First-principles data

Mg6SnO8 (Fm-3m, cubic), magnesium vacancy (V(Mg)) by r2SCAN with HSE06 band edges (remark: The perfect crystal gains by a distortion that a defect or a carrier set off in another calculation, so it is probably unstable at 0 K, and these numbers are for the undistorted form) → charge-state transition level (-1/-2) referenced to the VBM 2.01 eV, charge-state transition level (-1/-2) under the CBM 3.56 eV
LaSiO (R-3m) by MS1 → calculated energy gap 0.84 eV
RbNa2AuO2 (Pnnm, orthorhombic) by r2SCAN meta-GGA → enthalpy of formation -1.19 eV/atom
cubic Mg3B7O13Br by r2SCAN meta-GGA → enthalpy of formation -2.69 eV/atom